Computed values

1T-ZrS2 (space group P-3m1) by rev-vdW-DF2 => cell volume (Z = 1) 67.38 Å³, volume per atom 22.46 Å³
HfSnSe4 (space group R-3m) by DFT (PBEsol) => cell volume (hexagonal axes, Z = 3) 436.8 Å³, volume per atom 24.27 Å³
YMgSi (space group I4/mmm) by r2SCAN meta-GGA => cell volume 261.1 Å³, number of atoms in the cell 12
cubic GaV4Se8 by AM05 => cell volume (Z = 4) 1002 Å³
Rb3Cu3As2 (space group R-3m) by r²SCAN+rVV10 => cell volume (hexagonal axes, 24 atoms) 631.9 Å³
MgCdZn2S4 (space group Amm2) by PET-OMat-S (machine-learned potential) => cell volume 357.3 Å³, number of formula units Z 2
LiBF4 (space group I-4) by HSE06 hybrid DFT => cell volume 191.4 Å³, number of formula units Z 2
ThPa3As (space group I4/mmm) by r2SCAN meta-GGA => cell volume (20 atoms) 497.0 Å³
KCr4O8 (space group I4/m) by r2SCAN meta-GGA => cell volume (Z = 2) 279.0 Å³
BaSnSO6 (space group F-43m) by DFT (PBE) => cell volume 456.8 Å³, number of atoms in the cell 36
W2Ru (space group Cmmm) by MACE-MPA-0 (machine-learned potential) => cell volume 183.0 Å³, number of atoms in the cell 12
Cd2ZnS3 (space group Pmn21) by PET-OMat-S (machine-learned potential) => cell volume 288.2 Å³, number of formula units Z 2, volume per atom 24.02 Å³